Calculated properties

MgZnZrO4 (Imma)
functional: r2SCAN+SOC
magnitude of the valence-band spin splitting: 0.00 meV
valence-band spin-splitting coefficient α: 0.00 eV Å
spin splitting of the conduction band: 0.00 meV
coefficient α of the linear-in-k spin splitting in the conduction band: 0.00 eV Å